Simulation summary

With r²SCAN with HSE06 band edges, we obtain for TaGe2 on 6H-SiC(0001) (remark: this method failed its lab check) an electron barrier of 1.09 eV and a hole barrier of 1.82 eV. Calculations on TiGe2(010) on a BaMg2P2(10-11) substrate, coincidence cell 3 with r²SCAN+rVV10 with HSE06 band edges (remark: this method failed a lab check: a barrier's change between two metals on one substrate) yield an electron barrier of 0.439 eV and a hole barrier of 1.32 eV. With r²SCAN with HSE06 band edges, we obtain for the AlN(000-1)/Ta2C interface (remark: this method failed its lab check) an electron barrier of 2.99 eV and a hole barrier of 2.62 eV. With r²SCAN+rVV10 with HSE06 band edges, we obtain for Al(100) on an AgScO2(01-12) substrate (remark: this method failed a lab check: a barrier's change between two metals on one substrate) an electron barrier of 0.714 eV and a hole barrier of 2.81 eV. With r²SCAN with HSE06 band edges, we obtain for the InAs(001)/PdCu3 interface (remark: this method failed its lab check) an electron barrier of -0.34 eV and a hole barrier of 0.59 eV. Calculations on the GaSb(001)/Cu interface with r²SCAN with HSE06 band edges (remark: this method failed a lab check: a barrier's change between two contacts on one III–V crystal; this method failed a lab check: a barrier's change between two nitrides or other such compounds on Si or Ge) yield an electron barrier of 0.37 eV and a hole barrier of 0.16 eV. When Cu on GaSb is measured, the Schottky barrier for electrons is 0.47 eV (300 K, n-type; average where reported values spread). With r²SCAN+rVV10 with HSE06 band edges, we obtain for the CoAl(110)–baddeleyite-structured HfO2(−111) interface an electron barrier of 1.98 eV. With r²SCAN+rVV10 with HSE06 band edges, we obtain for V3Sb(110) on an AlAs(110) substrate (remark: this method failed a lab check: a barrier's change between two metals on one substrate) an electron barrier of 0.730 eV and a hole barrier of 1.25 eV.